* trigonal RbPuMo$_{2}$O$_{8}$ (P-3m1): HSE computed least direct gap 2.57 eV
* tetragonal NiPd$_{4}$Pt$_{4}$ (I4/mmm): r²SCAN states at Fermi level with spin-orbit coupling 1.23 per eV per atom
* rhombohedral scandium sesquisulfide (R-3): r²SCAN electronic permittivity 6.95, ionic permittivity 11.8, refractive index 2.64, birefringence 0.122, reflectance below the gap 0.203, electronic polarisability 17.3 Å³ per formula unit
* trigonal Cs$_{2}$LiRhCl$_{6}$ (P-3m1): r²SCAN+rVV10 energy above hull 0.0 meV/atom, cohesive energy 3.51 eV/atom, density 3.75 g/cm³
* chalcopyrite AGS: vdW-DF-cx energy of formation -0.51 eV/atom; vs experiment: formation enthalpy = -302.8 kJ/mol (298 K, EMF)
* Sr2NiPt (Amm2): r²SCAN mean Bader charge (Sr) 1.28 e, mean Bader charge (Ni) -0.85 e, mean Bader charge (Pt) -1.71 e
* F-43m AlP(110) on P63mc GaN(11-20): r²SCAN+rVV10 with HSE06 band edges valence offset (film less substrate) 1.00 eV, conduction offset (film less substrate) 0.0688 eV
* Ba3AuIn (Fmmm): r²SCAN (remark: metallic, and in good metals electrons carry most of the heat) bulk over shear modulus 2.28, longitudinal sound speed 2.52 km/s, transverse sound speed 1.32 km/s, mean sound speed 1.48 km/s, Debye temperature 131 K, minimum lattice thermal conductivity 0.25 W/(m K)
* Bi2S3 (R-3m), holes: HSE06+SOC Seebeck coefficient at 900 K (doping 1e+19 per cm³) 483 μV/K, Seebeck coefficient at 900 K (doping 1e+20 per cm³) 345 μV/K, Seebeck coefficient at 900 K (doping 1e+21 per cm³) 169 μV/K
* cubic Ir$_{2}$ZnGa (Fm-3m): r²SCAN energy of formation -0.41 eV/atom
* triclinic HgVO$_{3}$ (P-1): HSE computed band gap 2.74 eV
* cubic K (100)/cubic MgO (100) interface: r²SCAN+rVV10 shortest distance across 3.11 Å, interface dipole 0.381 eV